Simulation summary

crystal, symmetry, functional, result
CsSc2Cl7, P2_1/m, r2SCAN+rVV10, energy above the convex hull 19 meV atom⁻¹; cohesive energy (E_coh) 4.35 eV atom⁻¹; volumetric mass density 2.83 g/cm^3
C6H9BrN4O, P-1, r2SCAN+rVV10, energy above the convex hull 219 meV atom⁻¹; cohesive energy (E_coh) 4.52 eV atom⁻¹; volumetric mass density 1.79 g/cm^3
C4H16Cl2CuN4O8, P-1, r2SCAN+U+rVV10, energy above the convex hull 599 meV atom⁻¹; volumetric mass density 2.07 g/cm^3
Rb5KAu6, Immm, r2SCAN, energy above the convex hull 27 meV atom⁻¹; cohesive energy (E_coh) 2.39 eV atom⁻¹; volumetric mass density 6.78 g/cm^3; E_form (SOC) -0.239 eV atom⁻¹
Li3Tl3CrBr8, C2/m, r2SCAN+U+rVV10, energy above the convex hull 49 meV atom⁻¹; volumetric mass density 5.24 g/cm^3; E_form (SOC) -1.189 eV atom⁻¹
RbNa2BiF6, R3, r2SCAN, energy above the convex hull 16 meV atom⁻¹; cohesive energy (E_coh) 3.87 eV atom⁻¹; volumetric mass density 4.62 g/cm^3; E_form (SOC) -2.773 eV atom⁻¹
SrV2O6, P-31m, r2SCAN, energy above the convex hull 80 meV atom⁻¹; cohesive energy (E_coh) 5.87 eV atom⁻¹; volumetric mass density 4.15 g/cm^3
KWF6, P-1, r2SCAN+U, energy above the convex hull 0.0 meV atom⁻¹; volumetric mass density 4.70 g/cm^3